Within r²SCAN, AgIn₅Rh₄ (P4/mmm) is found to have a conventional cell volume of 171.4 Å³ and a number of formula units Z of 1.

C₅GeSi₆ (P31m) was studied in PBE+D3(BJ), where its cell volume (12 atoms) equals 141.1 Å³ and its volume per atom equals 11.76 Å³.

Within OFR2, TaCo (P4/mmm) is found to have a unit cell volume (2 atoms) of 27.36 Å³.

ScUCo3Ge (P63mc) was studied in r²SCAN, where its unit-cell volume (Z = 2) equals 168.6 Å³.

Al₂B₃N₅ (Imm2) was studied in DFT-LDA, where its unit cell volume (Z = 2) equals 148.0 Å³.

Be₄MoN₂O₃ (P3m1) was studied in r²SCAN, where its unit cell volume (10 atoms) equals 77.10 Å³.

Within GGA-PBE, HfSi₂Ti (Cmmm) is found to have a unit cell volume (8 atoms) of 129.7 Å³.

Within r2SCAN+rVV10, Ba₂Br₆Ca (P6̄2m) is found to have a cell volume of 276.1 Å³ and a number of formula units Z of 1.

Within MACE-MPA-0+D3(BJ) (machine-learned potential), zinc metastannate (C2/m) is found to have a unit cell volume (20 atoms) of 249.4 Å³.

Cl₂Ge₂O₂Zn (P1̄) was studied in rev-vdW-DF2, where its unit cell volume (Z = 1) equals 122.9 Å³.

Within DFT-LDA, O3-sodium cobalt oxide is found to have a volume of the conventional unit cell (hexagonal axes) of 107.5 Å³ and a number of formula units Z of 3.

Within GGA-PBEsol, Al₇CoMoRu₂ (Cm) is found to have a conventional cell volume (22 atoms) of 305.0 Å³ and a volume per atom of 13.87 Å³.

Within DFT-LDA, Mg₂Pd₂Y (I4/mmm) is found to have a unit cell volume (10 atoms) of 191.0 Å³.

Within B3LYP, rock-salt sodium bromide (Fm3̄m) is found to have a unit cell volume (8 atoms) of 221.9 Å³ and a volume per atom of 27.74 Å³.

cesium hexafluorosilicate (Fm3̄m) was studied in r²SCAN, where its unit cell volume equals 701.3 Å³ and its number of atoms in the cell equals 36.

Cs₂Nb₆O₁₈Ti (P3̄m1) was studied in r²SCAN, where its conventional cell volume equals 406.9 Å³ and its number of atoms in the cell equals 27.

Within r²SCAN, Ti2MoGeC2 (P63/mmc) is found to have a cell volume V of 147.4 Å³ and a number of formula units Z of 2.

AlAs₄In₄P (R3m) was studied in PET-MAD-S 1.6 (machine-learned potential), where its cell volume V (hexagonal axes) equals 801.6 Å³ and its number of formula units Z equals 3.

Ba2CmSbO6 (R-3) was studied in r²SCAN, where its volume of the unit cell (hexagonal axes, 30 atoms) equals 469.8 Å³.

Within GGA-PBE, shandite Ni₃S₂Sn₂ is found to have a cell volume V (hexagonal axes, 21 atoms) of 352.0 Å³.

Within PBE+U, rock-salt cadmium oxide is found to have a unit cell volume (8 atoms) of 107.3 Å³.

Within GGA-PBEsol, Al₂Cd₂Te₆Zn (P1) is found to have a unit cell volume of 350.9 Å³ and a number of formula units Z of 1.

Au₂C₂Fe₃Mn (Pm) was studied in GGA-PBEsol, where its volume of the conventional unit cell equals 90.16 Å³ and its number of atoms in the cell equals 8.

Within r²SCAN, tetragonal WSi2 (I4/mmm) is found to have a volume of the unit cell (6 atoms) of 80.52 Å³.

AsH₂PRa₂ (Pm) was studied in r²SCAN, where its unit-cell volume equals 168.3 Å³, its number of formula units Z equals 1 and its volume per atom equals 28.05 Å³.

fluorite-type platinum dialuminide (Fm3̄m) was studied in rev-vdW-DF2, where its unit cell volume equals 207.9 Å³ and its number of atoms in the cell equals 12.

Within revPBE, Cd₄HgTe₅ (R3m) is found to have a unit-cell volume (hexagonal axes) of 1146 Å³ and a number of formula units Z of 3.

Within r²SCAN, BaO₆SrZr₂ (Amm2) is found to have a unit cell volume of 291.4 Å³, a number of atoms in the cell of 20 and a volume per atom of 14.57 Å³.

Be₂Hg₂MgS₅ (Imm2) was studied in r2SCAN+SOC, where its conventional cell volume (Z = 2) equals 402.6 Å³.

Within r2SCAN+rVV10+SOC, ZrC (P63/mmc) is found to have a cell volume V (4 atoms) of 51.87 Å³ and a volume per atom of 12.97 Å³.

CuAgCdI4 (C2) was studied in PET-OMat-S (machine-learned potential), where its unit cell volume equals 520.7 Å³, its number of formula units Z equals 2 and its volume per atom equals 37.19 Å³.

yttrium niobate (C2/m) was studied in PET-OMAD-S+D3(BJ) (machine-learned potential), where its unit cell volume (24 atoms) equals 358.4 Å³.